1. K2Cu3P4O12F4 in P21/c: r²SCAN calculated least direct gap slope with log volume -0.45 eV, log moment slope with log volume 0.09, hydrostatic bulk modulus 34.4 GPa